Computed values

r²SCAN+rVV10 gives SrBe$_{2}$P$_{2}$ (space group I4/mmm, No. 139) a volumetric mass density of 3.34 g/cm³ and a cohesive energy per atom of 4.21 eV per atom.

r2SCAN meta-GGA predicts that Li$_{2}$MnSn (space group F$\bar{4}$3m, No. 216) has a cell volume per atom of 18 Å^3/atom.

DFT (PBEsol) predicts that ThCr2Si2-type SrCo$_{2}$Si$_{2}$ (remark: without LO-TO splitting) has a top zone-centre optical mode of 400 1/cm.

DFT (PBEsol) predicts that Ca$_{2}$LaN$_{2}$ (space group P$\bar{3}$m1, No. 164) has a minimum eigenvalue of the electron-phonon resistivity tensor ρ$_{e}$-ph at 300 K of 15.16 μΩ·cm, a resistivity anisotropy ρ$_{max}$/ρ$_{min}$ of 30.68, a phonon contribution to the electrical resistivity at 77 K (Ziman formula) of 2.27 μΩ·cm, a phonon-limited (1/ρ)(dρ/dT) at T = 300 K of 0.39 % per K, an electron mean free time in the Drude model at 300 K of 49.1 fs and an unscreened plasma energy ħω_p calculated with the PBEsol functional of 2.11 eV.